Calculated properties

We ran r2SCAN on monoclinic Zn3Rh2Ca4 (C2/m) and found that its bulk modulus is 45 GPa. We ran r2SCAN on cubic AlMn4Mo (F-43m) and found that its plasma frequency is 2.35 eV, its RMS Fermi velocity is 2.10 ×10⁵ m/s and its bulk resistivity × electron mean free path is 20.5 ×10⁻¹⁶ Ω m². We ran r2SCAN on rhombohedral MnNiCa3O6 (R-3c) (remark: not the ground state) and found that its unit cell dimension a is 9.124 angstrom, its unit-cell edge length c is 10.51 angstrom, its calculated density is 4.338 g/cm^3, its mean NN distance is 2.045 angstrom, its distance from nickel to the closest atom in its first coordination shell is 2.126 angstrom and its longest Ni bond length in the first coordination shell is 2.126 angstrom. In experiments on MnNiCa3O6 (R-3c), a = 9.096, c = 10.567 Å (K4CdCl6 type). We ran r2SCAN on tetragonal CuRh (P4/nmm) and found that its electric field gradient Vzz at Rh is -1.17 ×10²¹ V/m², its η of the EFG at Rh is 0.00, its electric field gradient Vzz at Cu is 0.32 ×10²¹ V/m², its η of the EFG at Cu is 0.00, its abs(CQ) for Cu is 1.71 MHz and its highest nuclear quadrupole resonance frequency of copper is 0.857 MHz. We ran PET-OMat-S (machine-learned potential) on orthorhombic CuRhTi6 (Pmmm) and found that its atomic volume is 15.9 Å³ per atom. When orthorhombic GeBi2S2Te2 (Pmm2) is calculated with PBEsol, the atomic volume is 29.5 Å³ per atom. When tetragonal CuCa2O2I2 (I4/mmm) is calculated with HSE06, the maximum absolute local magnetic moment on Cu (atomic-sphere integration) is 0.68 Bohr magnetons. When orthorhombic Cu2Ba2O5 (Pna21) is calculated with r2SCAN, the electron DOS effective mass is 9.5 m0, the effective conduction band density of states (300 K) is 7.3e+20 cm^-3, the E_CB2 − E_CB1 is 0.00 eV, the effective hole mass is 12 m0, the hole density-of-states effective mass is 22 m0 and the 300 K effective density of valence-band states NV is 2.6e+21 cm^-3.